DFT results

With r2SCAN+U, we obtain for Sr2CoSbO6 in P-1, no. 2 a unit-cell volume of 123.8 Å³, a number of atoms in the cell of 10 and a volume per atom of 12.38 Å³.

With PET-OMAD-S (machine-learned potential), we obtain for GaAlNSb in P-6m2, no. 187 a cell volume of 81.33 Å³ and a number of formula units Z of 1.

With DFT (r2SCAN), we obtain for La2MgVO6 in R-3, no. 148 a cell volume V (hexagonal axes, 30 atoms) of 356.1 Å³ and a volume per atom of 11.87 Å³.

With PET-MAD-S 1.6 (machine-learned potential), we obtain for YSc2Ga2N5 in I4mm, no. 107 a volume of the unit cell of 231.9 Å³, a number of atoms in the cell of 20 and a volume per atom of 11.59 Å³.